When Sc3CoAl3Ga2 in P-62m is calculated with PBEsol+DMFT, the linear specific heat coefficient γ is 10.377 mJ/(mol K²).
We ran PBEsol+DMFT on CaNi2In2 in C2/m and found that its linear specific heat coefficient γ is 8.825 mJ/(mol K²).
When Ca3Cu2O5 in Immm is calculated with PBEsol+DMFT, the linear specific heat coefficient γ is 27.87 mJ/(mol K²).
When Rh3AsP in I2_12_12_1 (+2.4% biaxial strain in (100), no Poisson relaxation) is calculated with PBEsol+DMFT, the linear specific heat coefficient γ is 6.430 mJ/(mol K²).
We ran PBEsol+DMFT on V6NiGa in Pm-3 (cell parameters taken from Mo6NiGa) and found that its linear specific heat coefficient γ is 77.872 mJ/(mol K²).
When the (0 1 0) surface plane of Sc3Ta2NbC6 in C2/m (4.8 Å thin film) is calculated with PBEsol+DMFT, the linear specific heat coefficient γ is 14.76 mJ/(mol K²).
When ZrTaMo4 in Cmmm ([010]–[001] shear strain: +3.6%) is calculated with PBEsol+DMFT, the linear specific heat coefficient γ is 7.986 mJ/(mol K²).
When MoAlGe in Fmm2 is calculated with PBEsol+DMFT, the linear specific heat coefficient γ is 5.604 mJ/(mol K²).
When HfPtNi4 in F-43m is calculated with PBEsol+DMFT, the linear specific heat coefficient γ is 20.232 mJ/(mol K²).
When Ti4WMn5 in P4/mmm is calculated with PBEsol+DMFT, the linear specific heat coefficient γ is 29.23 mJ/(mol K²).
When RhNi3Se8 in P-3m1 is calculated with PBEsol+DMFT, the linear specific heat coefficient γ is 11.14 mJ/(mol K²).
We ran PBEsol+DMFT on Ni9InSn2 in P4/mmm and found that its linear specific heat coefficient γ is 45.55 mJ/(mol K²).
We ran PBEsol+DMFT on FeTi2Si2 in P4/mbm (+1.5% biaxial strain in (100), no Poisson relaxation) and found that its linear specific heat coefficient γ is 19.325 mJ/(mol K²).
We ran PBEsol+DMFT on CrB3 in R-3m and found that its linear specific heat coefficient γ is 0.368 mJ/(mol K²).
Experiment gives TiC (B1 (NaCl type), Fm-3m) a Sommerfeld coefficient of 0.51 mJ/(mol K²). We ran PBEsol+DMFT on titanium carbide (TiC) in P6_3/mmc and found that its linear specific heat coefficient γ is 1.376 mJ/(mol K²).
We ran PBEsol+DMFT on NbRh in P4/mmm and found that its linear specific heat coefficient γ is 4.240 mJ/(mol K²).
When the (001) surface of W4MoSi10 in C2/m (14.8 Å film) is calculated with PBEsol+DMFT, the linear specific heat coefficient γ is 14.04 mJ/(mol K²).
We ran PBEsol+DMFT on Ti3GaO6 in R3 and found that its linear specific heat coefficient γ is 38.73 mJ/(mol K²).
When CoPb8 in P-62m is calculated with PBEsol+DMFT, the linear specific heat coefficient γ is 15.489 mJ/(mol K²).
We ran PBEsol+DMFT on PtNiS4 in P2/m and found that its linear specific heat coefficient γ is 5.214 mJ/(mol K²).
We ran PBEsol+DMFT on TaCo6Cu in P4/mmm (+2% uniaxial strain along [001]) and found that its linear specific heat coefficient γ is 78.912 mJ/(mol K²).
We ran PBEsol+DMFT on T′-La2CuO4 in I4/mmm (+1% biaxial strain in the (001) plane) (remark: doubtful: the run may have ended in a false, metastable or unconverged electronic or spin state) and found that its linear specific heat coefficient γ is 2.485 mJ/(mol K²).
When WPd2Pt in I4/mmm is calculated with PBEsol+DMFT, the linear specific heat coefficient γ is 5.536 mJ/(mol K²).
When LaNiP in I4_1md (cell parameters taken from LaNiAs) is calculated with PBEsol+DMFT, the linear specific heat coefficient γ is 4.674 mJ/(mol K²).